Computed values

[r2SCAN] Zr4ON [I41md], (100) surface, ending in Zr over Zr2ON: average surface stress (f_xx + f_yy)/2 (positive in tension) = 1.6 N/m
[r2SCAN] AgCu3F9 [P21/m], (001) surface, ending in 2 F over Ag: average surface stress (f_xx + f_yy)/2 (positive in tension) = 0.3 N/m
[r2SCAN] cubic CaCu₃O₄(100) [No. 223], outermost layer half a layer of CaCu₂, subsurface CuO₄: average surface stress (f_xx + f_yy)/2 (positive in tension) = 1.0 N/m
[r2SCAN] cubic TmNi₄In(110) [No. 216], outermost layer half a layer of Ni, subsurface TmNi₂In: average surface stress (f_xx + f_yy)/2 (positive in tension) = 1.9 N/m
[r2SCAN+U+rVV10] MnInF3 [P-1], (010) surface, ending in 2 F over Mn: average surface stress (f_xx + f_yy)/2 (positive in tension) = 1.0 N/m
[r2SCAN] tetragonal ScZrIn₂(102) [No. 123], outermost layer ScZrIn₂, subsurface ScZrIn₂: average surface stress (f_xx + f_yy)/2 (positive in tension) = 1.4 N/m
[r2SCAN] trigonal Mg₃Nb₆O₁₁(101̄0) [No. 164], outermost layer half a layer of O, subsurface MgO: average surface stress (f_xx + f_yy)/2 (positive in tension) = -0.7 N/m
[r2SCAN] orthorhombic Zr₄BN₂(100) [No. 63], outermost layer Zr₄BN₂, subsurface Zr₄BN₂: average surface stress (f_xx + f_yy)/2 (positive in tension) = 1.2 N/m